LiCuTe (F-43m) / r2SCAN meta-GGA / relative energy of the ZrBeSi-type structure: 81 meV/atom